First-principles data

We ran r2SCAN meta-GGA on YbBi2O4I (P4/mmm) (at 600 K) and found that its median speed (heat carriers along the worst direction) is 1.5 km/s and its median lifetime (heat carriers along the worst direction) is 21 ps.

When AuRhSnS3 (Cmcm, #63) (at 300 K) is calculated with r2SCAN meta-GGA, the median speed (heat carriers along the worst direction) is 1.3 km/s and the median lifetime (heat carriers along the worst direction) is 15 ps.

We ran r2SCAN meta-GGA on cuprous oxide (Cu2O) (I4_1/amd, #141) (at 300 K) and found that its median speed (heat carriers along the worst direction) is 1.3 km/s and its median lifetime (heat carriers along the worst direction) is 7.5 ps.

We ran r2SCAN meta-GGA on AgRu(SO4)2 (C2/m) (at 300 K) and found that its median speed (heat carriers along the best direction) is 2.0 km/s.

When LiCuO2 (C2/m) (at 300 K) is calculated with r2SCAN meta-GGA, the median speed (heat carriers along the best direction) is 5.0 km/s and the median lifetime (heat carriers along the best direction) is 2.9 ps.

When ordered Hf0.5Zr0.5S3 (Pm, #6) (at 600 K) is calculated with r²SCAN+rVV10, the median speed (heat carriers along the best direction) is 2.7 km/s and the median lifetime (heat carriers along the best direction) is 12 ps.

When AgSiF6 (P-1, #2) (at 600 K) is calculated with r2SCAN meta-GGA, the median speed (heat carriers along the best direction) is 2.2 km/s and the median lifetime (heat carriers along the best direction) is 1.7 ps.

We ran r²SCAN+U+rVV10 on vanadyl hydroxide (VO(OH)2) (C2/c, #15) (at 600 K) and found that its median speed (heat carriers along the best direction) is 3.5 km/s and its median lifetime (heat carriers along the best direction) is 3.9 ps.